At the r2SCAN+rVV10 level, AlYTe$_{2}$ (Pm, #6) shows a heat capacity C$_{v}$ at 50 K of 38.8 J/(mol K), a heat capacity C$_{v}$ at 100 K of 71.6 J/(mol K), a heat capacity C$_{v}$ at 200 K of 90.4 J/(mol K), a heat capacity C$_{v}$ at 298 K of 95.2 J/(mol K), a heat capacity C$_{v}$ at 600 K of 98.8 J/(mol K) and a heat capacity C$_{v}$ at 1000 K of 99.2 J/(mol K). According to DFT-r2SCAN, Zn$_{4}$Pt$_{3}$Rh (P4/mmm, #123) has an energy above hull (E$_{hull}$) of 14 meV atom⁻¹, an energy of cohesion of 4.14 eV per atom, a density of states at the Fermi energy of 0.19 per eV per atom, a Sommerfeld parameter γ from the bare DOS at E$_{F}$ of 3.52 mJ/(mol K²), a theoretical density of 14.23 g/cm³ and a formation energy with SOC of -0.565 eV per atom. At the PBEsol+DMFT level, VHf$_{2}$S$_{6}$ (R$\bar{3}$, #148) (at 3 GPa) shows an electronic specific-heat coefficient γ of 38.043 mJ/(mol K²). According to PBEsol+DMFT, VNbTa$_{2}$N$_{4}$ (Pmm2, #25) has an electronic specific-heat coefficient γ of 1.104 mJ/(mol K²). According to DFT-r2SCAN, Sc5Mg2Pd2Ag (P4/mbm) has an energy above hull (E$_{hull}$) of 43 meV atom⁻¹, an energy of cohesion of 3.88 eV per atom, a density of states at the Fermi energy of 0.62 per eV per atom, a Sommerfeld parameter γ from the bare DOS at E$_{F}$ of 14.5 mJ/(mol K²) and a theoretical density of 4.56 g/cm³. At the DFT-r2SCAN level, Zn$_{15}$Cu$_{2}$Zr$_{2}$ (R$\bar{3}$m, #166) shows an energy above hull (E$_{hull}$) of 21 meV atom⁻¹, an energy of cohesion of 2.36 eV per atom, a density of states at the Fermi energy of 0.26 per eV per atom, a Sommerfeld parameter γ from the bare DOS at E$_{F}$ of 11.8 mJ/(mol K²) and a theoretical density of 7.82 g/cm³. At the PBEsol+DMFT level, Co$_{4}$Ir$_{3}$ (R3m, #160) (+2% uniaxial strain along [1-100]) shows an electronic specific-heat coefficient γ of 76.30 mJ/(mol K²). According to r2SCAN+rVV10, harmonic, at constant volume, Tb$_{2}$O$_{2}$Se (P$\bar{3}$m1, #164) has a r²SCAN-calculated harmonic lattice heat capacity C$_{v}$ at 298 K of 107.5 J/(mol K). According to DFT-r2SCAN, Fe$_{3}$Sc$_{2}$Si$_{5}$ (P4/mnc, #128) has an energy above hull (E$_{hull}$) of 0.0 meV atom⁻¹, an energy of cohesion of 5.09 eV per atom, a density of states at the Fermi energy of 0.36 per eV per atom, a Sommerfeld parameter γ from the bare DOS at E$_{F}$ of 8.4 mJ/(mol K²) and a theoretical density of 4.95 g/cm³. In experiments on it, the density is 4.82 g/cm³. According to r2SCAN+DMFT at 600 K with a fixed double counting, V$_{8}$B (Cmcm, #63) (double counting: fixed, bands: r2scan, kelvin: 600) has a proportion of states on the magnetic ions at the poorer edge of the DMFT band gap, defined as 0 if the gap is absent or set by a broad band of 0.00 % and an electronic heat capacity coefficient by DMFT of 38.7 mJ/(mol K²). At the r2SCAN+rVV10 level, Hf$_{0.54}$Y$_{0.24}$Al$_{0.11}$Ti$_{0.11}$O$_{x}$ glass (remark: a learned potential made the glass) shows a vibrational entropy at 300 K of 2.35 k_B per atom and a ZPE of 68.8 meV atom⁻¹. At the DFT-r2SCAN level, ZnNi$_{3}$Sr$_{2}$Ge$_{4}$ (P$\bar{4}$m2, #115) shows an energy above hull (E$_{hull}$) of 38 meV atom⁻¹, an energy of cohesion of 3.92 eV per atom, a density of states at the Fermi energy of 0.45 per eV per atom, a Sommerfeld parameter γ from the bare DOS at E$_{F}$ of 10.7 mJ/(mol K²) and a theoretical density of 6.61 g/cm³. According to DFT-r2SCAN, Dy3GaO6 (Cmc21) has a vibrational contribution to the entropy at 50 K of 15 J/(mol K), a vibrational contribution to the entropy at 100 K of 56 J/(mol K), a vibrational contribution to the entropy at 200 K of 141 J/(mol K), a vibrational contribution to the entropy at 298 K of 213 J/(mol K), a vibrational contribution to the entropy at 600 K of 366 J/(mol K) and a vibrational contribution to the entropy at 1000 K of 488 J/(mol K). According to DFT-r2SCAN, ZnPtCa$_{4}$ (C2/c, #15) has an energy above hull (E$_{hull}$) of 56 meV atom⁻¹, an energy of cohesion of 3.04 eV per atom, a density of states at the Fermi energy of 0.64 per eV per atom, a Sommerfeld parameter γ from the bare DOS at E$_{F}$ of 9.00 mJ/(mol K²), a theoretical density of 3.90 g/cm³ and a formation energy with SOC of -0.442 eV per atom. At the DFT-PBEsol level, CoTe (P6$_{3}$/mmc, #194) shows a S(298.15 K) of 71.16 J/(mol K). At the PBEsol+DMFT level, NiTaP(010) surface (Pnma, #62) (5.3 Å film) shows an electronic specific-heat coefficient γ of 7.476 mJ/(mol K²). At the DFT-r2SCAN level, Zn$_{4}$MnZr$_{5}$ (P4/mmm, #123) shows an energy above hull (E$_{hull}$) of 31 meV atom⁻¹, an energy of cohesion of 4.01 eV per atom, a density of states at the Fermi energy of 0.49 per eV per atom, a Sommerfeld parameter γ from the bare DOS at E$_{F}$ of 11.5 mJ/(mol K²) and a theoretical density of 6.95 g/cm³. According to DFT-r2SCAN, SnNiS (P2$_{1}$3, #198) has an energy above hull (E$_{hull}$) of 0.0 meV atom⁻¹, an energy of cohesion of 4.04 eV per atom, a density of states at the Fermi energy of 0.10 per eV per atom, a Sommerfeld parameter γ from the bare DOS at E$_{F}$ of 0.72 mJ/(mol K²), a theoretical density of 6.83 g/cm³ and a formation energy with SOC of -0.418 eV per atom. According to DFT-r2SCAN, Ce2GeNbN5 (Cmc21) has an energy above hull (E$_{hull}$) of 52 meV atom⁻¹, an energy of cohesion of 5.89 eV per atom, a density of states at the Fermi energy of 0.47 per eV per atom, a Sommerfeld parameter γ from the bare DOS at E$_{F}$ of 9.99 mJ/(mol K²) and a theoretical density of 7.37 g/cm³. At the r2SCAN+rVV10 level, GaCuTeSe (I2$_{1}$2$_{1}$2$_{1}$, #24) shows a heat capacity C$_{v}$ at 50 K of 36.8 J/(mol K), a heat capacity C$_{v}$ at 100 K of 69.2 J/(mol K), a heat capacity C$_{v}$ at 200 K of 90.0 J/(mol K), a heat capacity C$_{v}$ at 298 K of 95.2 J/(mol K), a heat capacity C$_{v}$ at 600 K of 98.4 J/(mol K) and a heat capacity C$_{v}$ at 1000 K of 99.2 J/(mol K). At the DFT-r2SCAN level, Pt$_{4}$SeS$_{3}$ (P$\bar{4}$m2, #115) shows a vibrational contribution to the entropy at 50 K of 27.2 J/(mol K), a vibrational contribution to the entropy at 100 K of 78.4 J/(mol K), a vibrational contribution to the entropy at 200 K of 167.2 J/(mol K), a vibrational contribution to the entropy at 298 K of 233.6 J/(mol K), a vibrational contribution to the entropy at 600 K of 364.0 J/(mol K) and a vibrational contribution to the entropy at 1000 K of 464.0 J/(mol K). At the DFT-r2SCAN level, Ag$_{3}$CaGe$_{2}$ (Immm, #71) shows an energy above hull (E$_{hull}$) of 127 meV atom⁻¹, an energy of cohesion of 3.23 eV per atom, a density of states at the Fermi energy of 0.38 per eV per atom, a Sommerfeld parameter γ from the bare DOS at E$_{F}$ of 5.28 mJ/(mol K²) and a theoretical density of 7.08 g/cm³. At the DFT-r2SCAN level, Au$_{8}$Cu$_{2}$Sc (C2/m, #12) shows an energy above hull (E$_{hull}$) of 28 meV atom⁻¹, an energy of cohesion of 3.83 eV per atom, a density of states at the Fermi energy of 0.28 per eV per atom, a Sommerfeld parameter γ from the bare DOS at E$_{F}$ of 7.3 mJ/(mol K²), a theoretical density of 15.85 g/cm³ and a formation energy with SOC of -0.273 eV per atom. According to DFT-r2SCAN, co-substituted PdSb (Pt on 1/10 Pd sites, In on 4/10 Sb sites) has a relative formation volume of -8.70 %, an enthalpy of formation from the elements of -0.5047 eV/atom and an energy above competing phases of 0.0103 eV/atom. According to r2SCAN, harmonic, Na2O2 (P-62m) has a ratio of upper to lower edge energy of the lowest-energy phonon gap with the r2SCAN meta-GGA (taken as 1 if gapless) of 1.85, a zero-point energy E$_{ZP}$ from r2SCAN phonons of 54.0 meV atom⁻¹ and a r2SCAN vibrational entropy at 298 K of 89.2 J/(mol K). Experimentally, it has a standard entropy of 95 J/(mol K) (hexagonal, 298 K). At the PBEsol+DMFT at 600 K with a fixed double counting level, CoB (Pnma) (double counting: fixed, bands: pbesol, kelvin: 600) shows a proportion of states on the magnetic ions at the poorer edge of the DMFT band gap, defined as 0 if the gap is absent or set by a broad band of 0.00 % and an electronic heat capacity coefficient by DMFT of 0.630 mJ/(mol K²). As measured, CoB (Pnma) has a Sommerfeld coefficient of 0.66 mJ/(mol K²). At the DFT-r2SCAN level, CoMgSc (Cmcm, #63) shows an energy above hull (E$_{hull}$) of 71 meV atom⁻¹, an energy of cohesion of 3.62 eV per atom, a density of states at the Fermi energy of 0.54 per eV per atom, a Sommerfeld parameter γ from the bare DOS at E$_{F}$ of 3.84 mJ/(mol K²) and a theoretical density of 3.76 g/cm³. According to r2SCAN+rVV10, MgBr$_{2}$·2H$_{2}$O (C2/m, #12) has a vibrational contribution to the entropy at 50 K of 26.1 J/(mol K), a vibrational contribution to the entropy at 100 K of 69.3 J/(mol K), a vibrational contribution to the entropy at 200 K of 143.1 J/(mol K), a vibrational contribution to the entropy at 298 K of 198.0 J/(mol K), a vibrational contribution to the entropy at 600 K of 311.4 J/(mol K) and a vibrational contribution to the entropy at 1000 K of 403.2 J/(mol K). According to PBEsol+DMFT, InRh$_{2}$Ta$_{2}$ (I4/mmm, #139) has an electronic specific-heat coefficient γ of 9.840 mJ/(mol K²). At the DFT-r2SCAN level, Ti4Mo2C3P3 (C2/c) shows an energy above hull (E$_{hull}$) of 14 meV atom⁻¹, an energy of cohesion of 6.18 eV per atom, a density of states at the Fermi energy of 0.34 per eV per atom, a Sommerfeld parameter γ from the bare DOS at E$_{F}$ of 9.5 mJ/(mol K²) and a theoretical density of 5.68 g/cm³. At the PBEsol+DMFT level, Ni$_{3}$PtCo$_{2}$(0001) surface (R$\bar{3}$m, #166) (12.4 Å film) shows an electronic specific-heat coefficient γ of 160.44 mJ/(mol K²). According to DFT-r2SCAN, Ag2GaBSe4 (I-4) has a heat capacity C$_{v}$ at 50 K of 72.8 J/(mol K), a heat capacity C$_{v}$ at 100 K of 126.4 J/(mol K), a heat capacity C$_{v}$ at 200 K of 166.4 J/(mol K), a heat capacity C$_{v}$ at 298 K of 181.6 J/(mol K), a heat capacity C$_{v}$ at 600 K of 194.4 J/(mol K) and a heat capacity C$_{v}$ at 1000 K of 197.6 J/(mol K).